Calculated properties

SrCaGe(001) (Pnma) on AlF<sub>3</sub>(0001) (R-3c) by r2SCAN+rVV10 → interfacial work of separation 1.64 J/m2, minimum atom–atom distance between film and substrate 2.30 Å, interfacial dipole shift -3.52 eV
Pm-3m VRh3(110) on F-43m SiGe(110) by r2SCAN+rVV10 (remark: this method failed a lab check: work of separation) → interfacial work of separation 5.02 J/m2
P63/mmc Mo2GaC(0001) on Pm-3m LaMg(110) by r2SCAN+rVV10 → interfacial work of separation 3.13 J/m2, minimum atom–atom distance between film and substrate 2.76 Å, Φ(Mo<sub>2</sub>GaC) − Φ(LaMg) 1.34 eV
CoGa<sub>3</sub>(100) (P4<sub>2</sub>/mnm) on NbSi<sub>2</sub>(10-10) (P6<sub>2</sub>22) by r2SCAN+rVV10 → interfacial work of separation 2.96 J/m2, minimum atom–atom distance between film and substrate 2.20 Å, Φ(CoGa<sub>3</sub>) − Φ(NbSi<sub>2</sub>) 0.63 eV